r2SCAN+rVV10 predicts that tetragonal Ge1 In2 Se1 [I-42d, no. 122] has a mean CLTE (1000 K) of 7.4 ppm/°C and a mean CLTE (1300 K) of 7.4 ppm/°C.
r2SCAN+rVV10 gives 2H-MoSe2 [P63/mmc] a mean CLTE (1000 K) of 8.5 ppm/°C and a mean CLTE (1300 K) of 8.5 ppm/°C.
DFT-r2SCAN gives rutile GeO2 [P42/mnm] a mean CLTE (1000 K) of 7.6 ppm/°C and a mean CLTE (1300 K) of 7.8 ppm/°C.
DFT-r2SCAN predicts that tetragonal In3 Rh1 [P4_2/mnm, no. 136] has a mean CLTE (100 K) of 6.9 ppm/°C, a mean CLTE (200 K) of 9.1 ppm/°C, a mean CLTE (300 K) of 9.7 ppm/°C, a mean CLTE (400 K) of 9.9 ppm/°C, a mean CLTE (500 K) of 10.0 ppm/°C and a mean CLTE (700 K) of 10.2 ppm/°C.